DFT results

Q: What does HSE06 + SOC give for Pd2Ni2TiZrHfAs4 [Pm, #6]?
A: The undoped conductivity-to-relaxation-time ratio in the third most conductive principal direction at 300 K is 8.1 ×10¹⁸ per Ω m s, the undoped conductivity-to-relaxation-time ratio in the third most conductive principal direction at 600 K is 9.8 ×10¹⁸ per Ω m s and the undoped conductivity-to-relaxation-time ratio in the third most conductive principal direction at 900 K is 12 ×10¹⁸ per Ω m s.

Task: estimate the HSE06 + SOC result for BeZnSn2As4 [I-4].
Answer: intrinsic electrical conductivity divided by the relaxation time at 600 K 7.2e-05 ×10¹⁸ per Ω m s and intrinsic electrical conductivity divided by the relaxation time at 900 K 0.0058 ×10¹⁸ per Ω m s